Formula; Method; Remark; Total thermal conductivity at 300 K [W/(m K)]; Electronic thermal conductivity at 300 K [W/(m K)]; Vibrational thermal conductivity at 300 K [W/(m K)]
Mo46Ni27W27 glass; r2SCAN; "a learned potential made the glass; this method failed its lab check"; 6.65; 5.99; 0.66